Calculated properties

[r2SCAN+D3(BJ)-ATM] FrCsAt₂ (space group P4/mmm): unit-cell volume = 209.9 Å³, number of atoms in the cell = 4
[LDA] GaAl₂P₃ (space group I4̄m2): unit-cell volume (Z = 2) = 241.1 Å³
[r2SCAN] Ti₆Nb₄CoPd (space group I4/mmm): unit-cell volume (24 atoms) = 391.4 Å³
[r2SCAN] Ag₂PdO₂ (space group Immm): unit-cell volume = 136.4 Å³, number of formula units Z = 2, volume per atom = 13.64 Å³
[r2SCAN] Ti₃NbIn₂N₂ (space group P3m1): unit-cell volume (Z = 1) = 116.6 Å³, volume per atom = 14.58 Å³
[PBEsol] Mn₃Se₄ (space group Fd3̄m) (remark: not the ground state): unit-cell volume = 1070 Å³, number of formula units Z = 8
[optPBE-vdW] MgTiIrZn (space group F4̄3m): unit-cell volume (Z = 4) = 248.4 Å³, volume per atom = 15.53 Å³
[HSE06] GeO2 (space group I-4m2): unit-cell volume (24 atoms) = 422.6 Å³, volume per atom = 17.61 Å³
[PET-OMAD-S (machine-learned potential)] PbHgS₂ (space group I4/mcm): unit-cell volume = 352.3 Å³, number of atoms in the cell = 16, volume per atom = 22.02 Å³
[r2SCAN+rVV10] LiUBr2Cl4 (space group C2): unit-cell volume (16 atoms) = 442.7 Å³
[r2SCAN] RuRh₆B₃ (space group P6₃mc): unit-cell volume = 231.0 Å³, number of atoms in the cell = 20
[MACE-MPA-0+D3(BJ) (machine-learned potential)] Sb₂Te₃ (space group R3̄m): unit-cell volume (hexagonal axes, Z = 3) = 472.9 Å³
[PET-OMat-S (machine-learned potential)] Hf₅ZrFe₈In₂ (space group C2/m): unit-cell volume = 488.0 Å³, number of atoms in the cell = 32
[rev-vdW-DF2] NdAlGe (space group I4₁md): unit-cell volume = 265.0 Å³, number of formula units Z = 4
[r2SCAN] TbRu₃B₂ (space group P6/mmm): unit-cell volume (Z = 1) = 78.42 Å³
[PBEsol] In₂Ge (space group Fm3̄m): unit-cell volume = 310.9 Å³, number of atoms in the cell = 12
[PBE+rVV10L] Zn₂NI (space group P3m1): unit-cell volume (4 atoms) = 80.68 Å³
[r2SCAN] AgInTe2 (space group P-4m2): unit-cell volume = 136.1 Å³, number of formula units Z = 1, volume per atom = 34.02 Å³
[rev-vdW-DF2] WV₂S₄Se₂ (space group P3m1): unit-cell volume (9 atoms) = 169.1 Å³, volume per atom = 18.79 Å³
[r2SCAN] Bi₂Se₃ (space group P2₁/m): unit-cell volume (10 atoms) = 319.3 Å³, volume per atom = 31.93 Å³
[PET-OMat-S (machine-learned potential)] Ca₂AgIn (space group P4/mmm): unit-cell volume = 108.9 Å³, number of formula units Z = 1, volume per atom = 27.23 Å³
[MACE-MPA-0 (machine-learned potential)] AgHg₅Cu (space group I4mm): unit-cell volume (14 atoms) = 303.8 Å³
[r2SCAN+D3(BJ)] In₂Te₃ (space group P3m1): unit-cell volume (Z = 1) = 183.8 Å³
[PET-MAD-S 1.6+D3(BJ) (machine-learned potential)] KRb3Ge2I8 (space group Amm2): unit-cell volume = 1216 Å³, number of formula units Z = 2, volume per atom = 43.44 Å³
[SevenNet-l3i5 (machine-learned potential)] Fe3Al2B2 (space group Cmmm): unit-cell volume = 136.1 Å³, number of formula units Z = 2, volume per atom = 9.719 Å³
[PET-OMat-S (machine-learned potential)] Pb₃SnSe₃S (space group Cm): unit-cell volume (16 atoms) = 460.3 Å³
[rigid-ion Morse (force field)] ordered Zr₀.₅Ti₀.₅O₂ (space group I4̄m2): unit-cell volume (12 atoms) = 155.0 Å³
[SevenNet-0 (machine-learned potential)] PbHf₂SiO₈ (space group P3m1): unit-cell volume = 336.0 Å³, number of atoms in the cell = 12
[r2SCAN+D3(BJ)-ATM] B₂NP (space group P3m1): unit-cell volume = 85.43 Å³, number of atoms in the cell = 8
[r2SCAN+rVV10] TaRu₄NiAl₂ (space group R3̄m): unit-cell volume (hexagonal axes, Z = 3) = 324.2 Å³, volume per atom = 13.51 Å³
[PET-OMat-S (machine-learned potential)] KMgCuSe₂ (space group P2/c): unit-cell volume (Z = 2) = 271.1 Å³
[PET-OMAD-S (machine-learned potential)] ordered Ag₂In₀.₅Ga₀.₅ (space group Cmcm): unit-cell volume = 420.6 Å³, number of atoms in the cell = 24